First-principles data

chalcopyrite BeGeP2 by r2SCAN => volume of the conventional unit cell (16 atoms) 279.5 Å³
NaO3Ta in R3c, No. 161 by PBE => cell volume (hexagonal axes, 30 atoms) 366.7 Å³, volume per atom 12.22 Å³